Simulation summary

Sr2MnB2O6 in C2/m by r2SCAN+U shifted to the HSE06 gap => n∞ 1.76, ε∞ 3.10, real refractive index (589 nm) 1.78, long-wavelength birefringence 0.062, double refraction for 589 nm light 0.065, νd 55
Al2FeCl8 in C2/m by r2SCAN+U+rVV10 shifted to the HSE06 gap => n∞ 1.72, ε∞ 2.94, real refractive index (589 nm) 1.74, long-wavelength birefringence 0.047, double refraction for 589 nm light 0.050, νd 41
SiO2 in C2/m by r2SCAN shifted to the HSE06 gap => n∞ 1.36, ε∞ 1.86, real refractive index (589 nm) 1.37, long-wavelength birefringence 0.002, double refraction for 589 nm light 0.002, νd 86; vs observed: SiO2 (amorphous): electronic permittivity = 2.13 (293 K, square of refractive index); SiO2 (quartz): refractive index = 1.544 (at 589 nm, uniaxial crystal); SiO2 (quartz, P3121): size of the birefringence = 0.009 (approximate value)
FeCaAs2O7 in P21/c by r2SCAN+U shifted to the HSE06 gap => n∞ 1.77, ε∞ 3.15, real refractive index (589 nm) 1.80, long-wavelength birefringence 0.042, double refraction for 589 nm light 0.044, photon energy at which the direct absorption coefficient reaches 1 μm⁻¹ 4.64 eV
AuKS in Cmcm by r2SCAN+rVV10 shifted to the HSE06 gap => n∞ 2.21, ε∞ 4.88, real refractive index (589 nm) 2.33, long-wavelength birefringence 0.400, double refraction for 589 nm light 0.473, νd 14
Ba2GaGeP in P21/m by r2SCAN+rVV10 shifted to the HSE06 gap => n∞ 3.85, ε∞ 14.8, real refractive index (589 nm) 3.12, long-wavelength birefringence 1.302, double refraction for 589 nm light 0.676, photon energy at which the direct absorption coefficient reaches 1 μm⁻¹ 0.76 eV
Au4Cs5I in P4/mmm by r2SCAN shifted to the HSE06 gap => n∞ 2.27, ε∞ 5.18, real refractive index (589 nm) 2.63, long-wavelength birefringence 0.007, double refraction for 589 nm light 0.046, photon energy at which the direct absorption coefficient reaches 1 μm⁻¹ 2.21 eV
Ba2Ag2Se3 in C2/m by r2SCAN+rVV10 shifted to the HSE06 gap => n∞ 2.52, ε∞ 6.36, real refractive index (589 nm) 2.81, long-wavelength birefringence 0.101, double refraction for 589 nm light 0.150, photon energy at which the direct absorption coefficient reaches 1 μm⁻¹ 2.19 eV
SnMg2Rb3Cl9 in P-3m1 by r2SCAN+rVV10 shifted to the HSE06 gap => n∞ 1.78, ε∞ 3.16, real refractive index (589 nm) 1.82, long-wavelength birefringence 0.009, double refraction for 589 nm light 0.008, νd 25
BiMgZnO4 in Imma by r2SCAN shifted to the HSE06 gap => n∞ 3.07, ε∞ 9.42, real refractive index (589 nm) 1.17, long-wavelength birefringence 0.649, double refraction for 589 nm light 0.802, photon energy at which the direct absorption coefficient reaches 1 μm⁻¹ 1.11 eV
Mn3P2O8 in P-1 by r2SCAN+U shifted to the HSE06 gap => n∞ 1.70, ε∞ 2.89, real refractive index (589 nm) 1.72, long-wavelength birefringence 0.034, double refraction for 589 nm light 0.036, νd 57
β-PdCl2 in R-3 by r2SCAN+rVV10 shifted to the HSE06 gap => n∞ 2.42, ε∞ 5.84, real refractive index (589 nm) 2.73, long-wavelength birefringence 0.038, double refraction for 589 nm light 0.061, photon energy at which the direct absorption coefficient reaches 1 μm⁻¹ 2.69 eV; vs observed: PdCl2 (monoclinic, P21/c): refractive index = 2.04 (at 589 nm, middle principal value)
V4SrK2O12 in P4/nbm by r2SCAN shifted to the HSE06 gap => n∞ 1.86, ε∞ 3.44, real refractive index (589 nm) 1.91, long-wavelength birefringence 0.073, double refraction for 589 nm light 0.072, νd 24
Bi4Sr8H2O in I4/mmm by r2SCAN+rVV10 shifted to the HSE06 gap => n∞ 2.87, ε∞ 8.23, real refractive index (589 nm) 3.52, long-wavelength birefringence 0.058, double refraction for 589 nm light 0.033, photon energy at which the direct absorption coefficient reaches 1 μm⁻¹ 1.63 eV
InSrRbO3 in Cmcm by r2SCAN shifted to the HSE06 gap => n∞ 1.79, ε∞ 3.21, real refractive index (589 nm) 1.83, long-wavelength birefringence 0.021, double refraction for 589 nm light 0.022, νd 27
Cu2CrS4 in I-42m by r2SCAN+rVV10 shifted to the HSE06 gap => n∞ 3.08, ε∞ 9.49, real refractive index (589 nm) 3.62, long-wavelength birefringence 0.341, double refraction for 589 nm light 0.438, photon energy at which the direct absorption coefficient reaches 1 μm⁻¹ 1.54 eV
VMgO2 in R-3m by r2SCAN+U shifted to the HSE06 gap => n∞ 2.00, ε∞ 4.01, real refractive index (589 nm) 2.05, long-wavelength birefringence 0.119, double refraction for 589 nm light 0.147, νd 26
Rb6I3Br2Cl in C2/m by r2SCAN shifted to the HSE06 gap + SOC => n∞ 1.65, ε∞ 2.73, real refractive index (589 nm) 1.68, long-wavelength birefringence 0.005, double refraction for 589 nm light 0.005, νd 31
SnFe2Cl8 in C2/m by r2SCAN+U+rVV10 shifted to the HSE06 gap => n∞ 2.00, ε∞ 3.99, real refractive index (589 nm) 2.21, long-wavelength birefringence 0.261, double refraction for 589 nm light 0.531, photon energy at which the direct absorption coefficient reaches 1 μm⁻¹ 2.45 eV
ZrSr2F8 in C2/m by r2SCAN shifted to the HSE06 gap => n∞ 1.55, ε∞ 2.39, real refractive index (589 nm) 1.56, long-wavelength birefringence 0.012, double refraction for 589 nm light 0.012, νd 86
PaPbK2S4 in P2/m by r2SCAN+rVV10 shifted to the HSE06 gap => n∞ 2.22, ε∞ 4.94, real refractive index (589 nm) 2.33, long-wavelength birefringence 0.191, double refraction for 589 nm light 0.229, photon energy at which the direct absorption coefficient reaches 1 μm⁻¹ 2.69 eV
NaLiThF6 in P42nm by r2SCAN shifted to the HSE06 gap => n∞ 1.45, ε∞ 2.10, real refractive index (589 nm) 1.46, long-wavelength birefringence 0.024, double refraction for 589 nm light 0.025, νd 88
AgBaF4 in C2/c by r2SCAN shifted to the HSE06 gap => n∞ 1.66, ε∞ 2.76, real refractive index (589 nm) 1.70, long-wavelength birefringence 0.031, double refraction for 589 nm light 0.049, νd 21
C8H26Br6O4S4Te in P-1 by r2SCAN shifted to the HSE06 gap + SOC => n∞ 1.93, ε∞ 3.73, real refractive index (589 nm) 2.05, long-wavelength birefringence 0.035, double refraction for 589 nm light 0.042, νd 7.9
YInSe3 in P21/m by r2SCAN+rVV10 shifted to the HSE06 gap => n∞ 2.50, ε∞ 6.24, real refractive index (589 nm) 2.74, long-wavelength birefringence 0.143, double refraction for 589 nm light 0.289, photon energy at which the direct absorption coefficient reaches 1 μm⁻¹ 2.28 eV
La3Se4O12F in P63mc by r2SCAN shifted to the HSE06 gap => n∞ 1.75, ε∞ 3.06, real refractive index (589 nm) 1.78, long-wavelength birefringence 0.001, double refraction for 589 nm light 0.000, νd 41
Tl2Se3 in C2/c by r2SCAN+rVV10 shifted to the HSE06 gap => n∞ 3.66, ε∞ 13.4, real refractive index (589 nm) 5.15, long-wavelength birefringence 0.840, double refraction for 589 nm light 2.797, photon energy at which the direct absorption coefficient reaches 1 μm⁻¹ 1.40 eV
C10H4Fe2O7S in P-1 by r2SCAN+rVV10 shifted to the HSE06 gap => n∞ 1.92, ε∞ 3.70, real refractive index (589 nm) 2.00, long-wavelength birefringence 0.146, double refraction for 589 nm light 0.185, νd 16
C19H18O3 in P-1 by r2SCAN+rVV10 shifted to the HSE06 gap => n∞ 1.77, ε∞ 3.15, real refractive index (589 nm) 1.83, long-wavelength birefringence 0.280, double refraction for 589 nm light 0.339, νd 18
AgCe2LiO2Te2 in P-4m2 by r2SCAN shifted to the HSE06 gap => n∞ 2.40, ε∞ 5.76, real refractive index (589 nm) 2.52, long-wavelength birefringence 0.001, double refraction for 589 nm light 0.000, photon energy at which the direct absorption coefficient reaches 1 μm⁻¹ 2.70 eV
BiAsO3 in P21/c by r2SCAN+rVV10 shifted to the HSE06 gap => n∞ 2.23, ε∞ 4.99, real refractive index (589 nm) 2.32, long-wavelength birefringence 0.027, double refraction for 589 nm light 0.038, νd 21
In2Tl3CsCl6 in C2/m by r2SCAN+rVV10 shifted to the HSE06 gap => n∞ 2.18, ε∞ 4.77, real refractive index (589 nm) 2.30, long-wavelength birefringence 0.040, double refraction for 589 nm light 0.048, νd 12